BiBr3 (bismuth tribromide) (C2/m, No. 12) | r2SCAN+rVV10 | volume of the unit cell (Z = 4) 564.3 Å³
BaSiCl6 (Fm-3m, No. 225) | AM05 | volume of the unit cell 1153 Å³ | number of atoms in the cell 32
ULaO4 (I41/amd, No. 141) | r2SCAN | volume of the unit cell (24 atoms) 331.7 Å³ | volume per atom 13.82 Å³
Na2Te (Fm-3m) | r2SCAN | volume of the unit cell 385.7 Å³ | number of formula units Z 4
RhBaSbO6 (P312, No. 149) | r2SCAN | volume of the unit cell 138.8 Å³ | number of atoms in the cell 9
rutile stannic oxide | HSEsol | volume of the unit cell (6 atoms) 70.62 Å³ | volume per atom 11.77 Å³
body-centered cubic metallic lead | optB86b-vdW | volume of the unit cell 61.51 Å³ | number of atoms in the cell 2
CuAu6 (I4/mmm, No. 139) | PET-OMat-S (machine-learned potential) (remark: doubtful: the cells may differ in a second way, such as a distortion that only some of them made, so their differences needn't come from the stated change) | volume of the unit cell (14 atoms) 239.0 Å³ | volume per atom 17.07 Å³